Simulation summary

[DFT-r2SCAN] Co1 Mo1 Pd6 in P63/mmc: unit-cell volume = 233.4 Å³, number of formula units Z = 2
[EAM (force field)] Ag1 Cu2 Ni1 in P21/m: unit-cell volume = 106.9 Å³, number of formula units Z = 2, volume per atom = 13.36 Å³
[DFT-r2SCAN] Rh9 Ti5 in P-1: unit-cell volume (14 atoms) = 201.0 Å³
[PET-OMAD-S (machine-learned potential)] C2 Cr1 Ti1 in R-3m: unit-cell volume (hexagonal axes) = 107.4 Å³, number of atoms in the cell = 12
[HSEsol] Ag1 Nb1 Se3 in Cmcm: unit-cell volume = 412.5 Å³, number of formula units Z = 4
[PET-OMAD-S (machine-learned potential)] Ge2 Hf1 P1 Ti2 Zr3 in Amm2: unit-cell volume (Z = 2) = 318.0 Å³
[DFT-r2SCAN] Hg4 Mg2 S1 Se5 in Cm: unit-cell volume (Z = 2) = 665.7 Å³, volume per atom = 27.74 Å³
[r²SCAN+U] Co1 Ge2 O6 Sr1 in P63: unit-cell volume (Z = 2) = 258.2 Å³, volume per atom = 12.91 Å³
[DFT-PBEsol] zinc-blende AlP in F-43m: unit-cell volume = 163.8 Å³, number of atoms in the cell = 8
[r²SCAN+rVV10] Cs3SbO in P-4m2: unit-cell volume = 782.0 Å³, number of formula units Z = 4
[MACE-MPA-0 (machine-learned potential)] Al4 As3 Ga2 P3 in Cm: unit-cell volume (24 atoms) = 529.2 Å³
[DFT-r2SCAN] Eu1 H3 Ni1 in Pm-3m: unit-cell volume (Z = 1) = 46.90 Å³
[PET-OMat-S (machine-learned potential)] Co1 Ir2 Ta1 in Ama2: unit-cell volume (16 atoms) = 227.9 Å³
[DFT-HSE06] α-SnO: unit-cell volume (4 atoms) = 72.48 Å³
[DFT-r2SCAN] FeCoAs2 in P21/m: unit-cell volume (8 atoms) = 107.8 Å³
[DFT-PBEsol] ordered Ga0.6Al0.4Sb in C2: unit-cell volume (20 atoms) = 575.8 Å³, volume per atom = 28.79 Å³
[DFT-r2SCAN] C3 Nb2 Zr2 in R-3m: unit-cell volume (hexagonal axes, Z = 3) = 285.1 Å³, volume per atom = 13.58 Å³
[DFT-r2SCAN] Cs1 O8 Rb1 Sr1 Te2 in R3m: unit-cell volume (hexagonal axes, Z = 3) = 733.7 Å³, volume per atom = 18.81 Å³
[DFT-r2SCAN] MnNi2 in Immm: unit-cell volume (6 atoms) = 68.28 Å³
[r²SCAN+rVV10] ThGeF8 in Cmcm: unit-cell volume = 541.6 Å³, number of atoms in the cell = 40
[MACE-MPA-0 (machine-learned potential)] O8 Si1 Zr3 in Pmmm: unit-cell volume = 126.4 Å³, number of atoms in the cell = 12
[rev-vdW-DF2] Hf2ZrZn3Al6 in C2/m: unit-cell volume (24 atoms) = 397.9 Å³
[DFT-HSE06] Ba5Nb2O10 in Cmc21: unit-cell volume (68 atoms) = 1170 Å³
[DFT-r2SCAN] B2 F1 O3 Rb1 in P-3: unit-cell volume (Z = 2) = 178.5 Å³